Simulation summary

formula; symmetry; functional; result
Sc2AuN; Cmcm; DFT (r2SCAN); density of states at the Fermi level with spin-orbit coupling 0.54 per eV per atom
Yb2Ni21B6; Fm-3m, no. 225; DFT (r2SCAN); density of states at the Fermi level with spin-orbit coupling 1.11 per eV per atom
Y3SnS2; Immm, no. 71; DFT (r2SCAN); density of states at the Fermi level with spin-orbit coupling 0.31 per eV per atom
LaPt2Ga2; I4/mmm, no. 139; DFT (r2SCAN); density of states at the Fermi level with spin-orbit coupling 0.59 per eV per atom
MgIr2Ge; Cmcm, no. 63; DFT (r2SCAN); density of states at the Fermi level with spin-orbit coupling 0.62 per eV per atom
Sc4Bi2PSe; P2/m, no. 10; DFT (r2SCAN); density of states at the Fermi level with spin-orbit coupling 0.42 per eV per atom
Hf5Sn3; P63/mcm; DFT (r2SCAN); density of states at the Fermi level with spin-orbit coupling 0.48 per eV per atom
Pt4B; R-3m, no. 166; DFT (r2SCAN); "density of states at the Fermi level with spin-orbit coupling 0.59 per eV per atom; cohesive energy including spin-orbit coupling 5.50 eV per atom"